Computed values

At the SCC-DFTB (tight binding) level, R8 silicon in R3̄, No. 148 shows a unit cell volume (hexagonal axes) of 435.9 Å³ and a number of atoms in the cell of 24.